First-principles data

When BaCaAsF (space group P4/nmm) is calculated with r2SCAN, the conventional cell volume is 214.2 Å³, the number of atoms in the cell is 8 and the volume per atom is 26.77 Å³.
When NbAl12 (space group Im-3, #204) is calculated with revTPSS, the conventional cell volume is 439.4 Å³ and the number of atoms in the cell is 26.
We ran PBEsol on ZrSiC2 (space group P3m1, #156) and found that its conventional cell volume is 157.9 Å³, its number of formula units Z is 3 and its volume per atom is 13.16 Å³.
We ran PBEsol on Ti3Cu (space group Pm-3m, #221) and found that its conventional cell volume is 60.25 Å³ and its number of atoms in the cell is 4.
We ran SevenNet-0 (machine-learned potential) on A15 Cr3Pt (space group Pm-3n, #223) and found that its conventional cell volume (8 atoms) is 102.1 Å³.
When Si5C3 (space group I-42m, #121) is calculated with PBEsol, the conventional cell volume (Z = 2) is 197.8 Å³.
We ran r2SCAN on LuKF4 (space group P4/mmm, #123) and found that its conventional cell volume (6 atoms) is 88.21 Å³.
When BaSrZr2O6 (space group Pmm2, #25) is calculated with PBEsol, the conventional cell volume is 144.0 Å³, the number of atoms in the cell is 10 and the volume per atom is 14.40 Å³.
When rock-salt LaN (space group Fm-3m) is calculated with PET-OMat-S (machine-learned potential), the conventional cell volume (8 atoms) is 149.5 Å³.
We ran SevenNet-0 (machine-learned potential) on HfCoGe (space group Pnma, #62) and found that its conventional cell volume is 183.5 Å³, its number of atoms in the cell is 12 and its volume per atom is 15.29 Å³.
We ran r2SCAN on TaNbPd (space group P4/nmm, #129) and found that its conventional cell volume is 101.5 Å³ and its number of atoms in the cell is 6.
We ran r2SCAN on BaCdTi2O6 (space group Pmc2_1, #26) and found that its conventional cell volume is 246.0 Å³ and its number of formula units Z is 2.
When NbW2S5Te (space group Cm) is calculated with rVV10, the conventional cell volume (18 atoms) is 368.6 Å³.
When SrNiSnN (space group P4/nmm, #129) is calculated with SevenNet-0 (machine-learned potential), the conventional cell volume is 148.8 Å³ and the number of atoms in the cell is 8.
We ran r2SCAN on Mg2CdZnO4 (space group I-42m, #121) and found that its conventional cell volume is 204.8 Å³, its number of formula units Z is 2 and its volume per atom is 12.80 Å³.
We ran r²SCAN+D3(BJ) on InGaSb2Se2Te4 (space group Pm, #6) and found that its conventional cell volume (20 atoms) is 590.5 Å³ and its volume per atom is 29.52 Å³.
We ran HSE06+D3 on LiSnI3 (space group Cmc2_1, #36) and found that its conventional cell volume is 728.4 Å³ and its number of atoms in the cell is 20.
When CsGeFI2 (space group Pm, #6) is calculated with PBEsol, the conventional cell volume (10 atoms) is 365.1 Å³.
We ran r2SCAN on Ba3MgGeN4 (space group Pnna, #52) and found that its conventional cell volume is 666.7 Å³ and its number of formula units Z is 4.
We ran r²SCAN+rVV10 on TlCu4Br5 (space group P3m1, #156) and found that its conventional cell volume is 244.2 Å³ and its number of formula units Z is 1.
When BaCuFeSe3 (space group Ama2, #40) is calculated with r2SCAN, the conventional cell volume is 601.4 Å³ and the number of formula units Z is 4.
When ordered Ge0.75Si0.25O2 (space group R-3, #148) is calculated with PET-OMat-S (machine-learned potential), the conventional cell volume (hexagonal axes, 36 atoms) is 310.7 Å³ and the volume per atom is 8.630 Å³.
We ran r²SCAN-L on MoRhCu4 (space group F-43m, #216) and found that its conventional cell volume (24 atoms) is 302.4 Å³ and its volume per atom is 12.60 Å³.
When zirconium silicon selenide (ZrSiSe) (space group P4/nmm, #129) is calculated with PET-OMAD-S (machine-learned potential), the conventional cell volume (6 atoms) is 107.7 Å³.
When RhTeBr (space group R3m, #160) is calculated with LDA, the conventional cell volume (hexagonal axes, Z = 3) is 215.0 Å³ and the volume per atom is 23.89 Å³.
When La6N2O2Se3S (space group Cm, #8) is calculated with SevenNet-0 (machine-learned potential), the conventional cell volume is 673.0 Å³ and the number of atoms in the cell is 28.
We ran MACE-MPA-0 (machine-learned potential) on Co5Ni2Ge4 (space group P3m1, #156) and found that its conventional cell volume is 136.0 Å³, its number of atoms in the cell is 11 and its volume per atom is 12.36 Å³.
When Gd4PdAs4 (space group R3m, #160) is calculated with r2SCAN, the conventional cell volume (hexagonal axes) is 660.7 Å³ and the number of formula units Z is 3.
We ran PBE on MoCr3O8 (space group Pm, #6) and found that its conventional cell volume (12 atoms) is 134.2 Å³.
When Cd2Zn2S3Te (space group R3m, #160) is calculated with HSE06, the conventional cell volume (hexagonal axes) is 594.2 Å³ and the number of formula units Z is 3.
We ran r2SCAN on K4TaSe4F (space group P-43m, #215) and found that its conventional cell volume is 329.3 Å³ and its number of atoms in the cell is 10.
We ran LDA on In2GaPBi2 (space group I-4m2, #119) and found that its conventional cell volume is 364.6 Å³ and its number of formula units Z is 2.